First-principles data

Formula; Symmetry; Functional; Result
MgSn4Se5; I4/m; LAK; cell volume V (20 atoms) 578.8 Å³
monoclinic NbTe2Cl2; C2/m; HSE06+D3(BJ); cell volume V (20 atoms) 510.9 Å³
tetragonal PbCd4S5; I4/mmm; HISS; "cell volume V 427.7 Å³; number of atoms in the cell 20; volume per atom 21.39 Å³"
orthorhombic AlSc2Y3N6; Cmmm; HSE; cell volume V (Z = 2) 305.5 Å³